RuGa2 [Fddd]; MACE-MPA-0 (machine-learned potential); unit cell volume (Z = 8) 346.2 Å³; volume per atom 14.42 Å³
Cs2LiInCl6 [R-3m]; PBE; unit cell volume (hexagonal axes, Z = 6) 1802 Å³
Ag$_{3}$Sb$_{11}$ [#8]; AM05; unit cell volume 933.3 Å³; number of atoms in the cell 28; volume per atom 33.33 Å³
CoCuGeSi [Pm]; PBE; unit cell volume 108.4 Å³; number of atoms in the cell 8
Sc$_{6}$WO$_{12}$ [#148]; HSE06; unit cell volume (hexagonal axes) 643.5 Å³; number of atoms in the cell 57
zinc blende AlP [#216]; LDA; unit cell volume 160.3 Å³; number of atoms in the cell 8
Ta6Cr5Ru [Immm]; r2SCAN; unit cell volume 358.8 Å³; number of formula units Z 2
Ba$_{2}$SnCl$_{6}$ [#157]; r²SCAN+rVV10; unit cell volume 247.2 Å³; number of atoms in the cell 9
HfSnPtS$_{6}$ [#156]; r²SCAN+D3(BJ); unit cell volume 191.9 Å³; number of atoms in the cell 9
BaMgSnS$_{4}$ [#9]; PBE; unit cell volume (28 atoms) 817.0 Å³
ZnRh2O4 [Fd-3m]; PBEsol; unit cell volume (Z = 8) 614.7 Å³
TiGe$_{2}$O$_{6}$ [#5]; PET-MAD-S 1.6 (machine-learned potential); unit cell volume 273.6 Å³; number of atoms in the cell 18
Mg2Cd3S4Te [R3m]; r2SCAN; unit cell volume (hexagonal axes) 789.4 Å³; number of atoms in the cell 30; volume per atom 26.31 Å³
MoCoAs [Pnma]; r2SCAN; unit cell volume 159.4 Å³; number of formula units Z 4; volume per atom 13.28 Å³
Li$_{2}$NiP$_{2}$ [#63]; r²SCAN+rVV10; unit cell volume 346.0 Å³; number of formula units Z 4; volume per atom 17.30 Å³
Sn3Si2Te6 [R-3c]; HSE06; unit cell volume (hexagonal axes) 2233 Å³; number of formula units Z 6
U$_{4}$B$_{15}$ [#38]; PBE; unit cell volume (Z = 2) 383.4 Å³; volume per atom 10.09 Å³
YPd2Al5 [Immm]; r2SCAN; unit cell volume 283.5 Å³; number of atoms in the cell 16
Fe$_{2}$Co$_{2}$Pd$_{3}$ [#107]; PBE; unit cell volume 185.4 Å³; number of atoms in the cell 14; volume per atom 13.24 Å³
rock salt InN; PBE; unit cell volume (8 atoms) 103.8 Å³; volume per atom 12.97 Å³
Pd$_{3}$Al [#139]; PBEsol; unit cell volume (Z = 2) 114.9 Å³; volume per atom 14.36 Å³
LaMnN$_{2}$ [#59]; r2SCAN; unit cell volume (8 atoms) 107.4 Å³
Cu$_{2}$AlGaSTe$_{3}$ [#1]; PBEsol; unit cell volume 195.3 Å³; number of atoms in the cell 8
W$_{3}$Se$_{5}$Te [#8]; HSE06+D3; unit cell volume 381.7 Å³; number of atoms in the cell 18; volume per atom 21.21 Å³
LaMoO4 [P4/nbm]; r²SCAN+U; unit cell volume (Z = 2) 167.9 Å³
ReNi$_{2}$Ir [#119]; PBE; unit cell volume 101.8 Å³; number of formula units Z 2
La$_{3}$Lu$_{3}$MoSn$_{2}$ [#189]; r2SCAN; unit cell volume (9 atoms) 266.3 Å³; volume per atom 29.59 Å³
PaUTi [#194]; r2SCAN; unit cell volume 120.8 Å³; number of formula units Z 2
TiS$_{3}$ [#11]; r²SCAN+D3; unit cell volume 147.3 Å³; number of formula units Z 2
Cs$_{3}$InCl$_{6}$ [#148]; PBEsol; unit cell volume (hexagonal axes) 1081 Å³; number of atoms in the cell 30
ScTiAg4Al2 [P4/mmm]; r2SCAN; unit cell volume 136.0 Å³; number of formula units Z 1; volume per atom 17.00 Å³
SrNiF$_{6}$ [#148]; PBEsol; unit cell volume (hexagonal axes, Z = 3) 322.9 Å³; volume per atom 13.46 Å³